| Crystal | Symmetry | Method | Result |
|---|---|---|---|
| Sr$_5$Si$_3$ | #140 | PBEsol | unit cell volume (Z = 4) 993.7 Å³; volume per atom 31.05 Å³ |
| MgSi | #62 | PET-OMat-S (machine-learned potential) | unit cell volume (8 atoms) 152.2 Å³ |
| tetragonal TlInSe2 | I4/mcm | vdW-DF2 | unit cell volume (16 atoms) 525.0 Å³ |
| B$_4$AsP$_3$ | #186 | r²SCAN+rVV10 | unit cell volume (Z = 2) 193.4 Å³ |
| NbV2Mn3Al6 | Imm2 | r2SCAN | unit cell volume (Z = 2) 315.9 Å³; volume per atom 13.16 Å³ |
| rock salt lead(II) telluride | - | optB88-vdW | unit cell volume 281.0 Å³; number of formula units Z 4 |
| AuGaSeTe | #156 | PBEsol | unit cell volume 109.2 Å³; number of atoms in the cell 4 |
| B11 ZrAg | - | PET-OMat (a learned potential that was trained on PBE), at its own relaxed structure and not DFT's | unit cell volume 81.08 Å³; number of atoms in the cell 4; volume per atom 20.27 Å³ |
| Sr$_2$PdCu$_4$Si$_3$ | #115 | r2SCAN | unit cell volume (10 atoms) 175.1 Å³ |
| MgZnTe$_2$ | #166 | PBE | unit cell volume (hexagonal axes) 305.6 Å³; number of formula units Z 3 |
| BaYCu$_2$Ge$_2$ | #164 | PET-OMat-S (machine-learned potential) | unit cell volume 135.0 Å³; number of formula units Z 1 |
| Rb$_2$Zn$_2$ZrSeS$_4$ | #63 | r2SCAN | unit cell volume (Z = 4) 1033 Å³; volume per atom 25.83 Å³ |